Ge16Te50S34 glass; r2SCAN+rVV10 (remark: a learned potential made the glass; the alloy has partly unmixed); vibrational contribution to the entropy at 300 K 5.00 k_B per atom; zero-point energy 29.1 meV per atom
amorphous As39Se55S6; r2SCAN+rVV10 (remark: a learned potential made the glass); vibrational contribution to the entropy at 300 K 4.96 k_B per atom; zero-point energy 27.1 meV per atom
amorphous C63B32H5 at 2.732 g/cm³; r2SCAN+rVV10 (remark: a learned potential made the glass; the glass is under strong stress); vibrational contribution to the entropy at 300 K 0.639 k_B per atom; zero-point energy 157 meV per atom
amorphous Sn65In20W15 oxide; r2SCAN+rVV10 (remark: a learned potential made the glass); vibrational contribution to the entropy at 300 K 2.45 k_B per atom; zero-point energy 68.9 meV per atom
52.1B2O3–18.8P2O5–29.1CaO glass (mol%); r2SCAN+rVV10 (remark: a learned potential made the glass); vibrational contribution to the entropy at 300 K 1.70 k_B per atom; zero-point energy 115 meV per atom
Ge49Te28Se23 glass; r2SCAN+rVV10 (remark: a learned potential made the glass); vibrational contribution to the entropy at 300 K 5.18 k_B per atom; zero-point energy 23.3 meV per atom
non-crystalline Ta65Ir21Si14; r2SCAN meta-GGA (remark: a learned potential made the glass); vibrational contribution to the entropy at 300 K 4.49 k_B per atom; zero-point energy 28.8 meV per atom
Sb19Ge16Se43Te22 glass; r2SCAN+rVV10 (remark: a learned potential made the glass); vibrational contribution to the entropy at 300 K 5.34 k_B per atom; zero-point energy 23.2 meV per atom